First-principles data

* AgAuTe4 (P2/c): HSE06 + SOC Seebeck coefficient S of the undoped material at room temperature along the principal axis of lowest conductivity 64 μV K⁻¹, Seebeck coefficient S of the undoped material at 600 K along the principal axis of lowest conductivity 40 μV K⁻¹, Seebeck coefficient S of the undoped material at 900 K along the principal axis of lowest conductivity 28 μV K⁻¹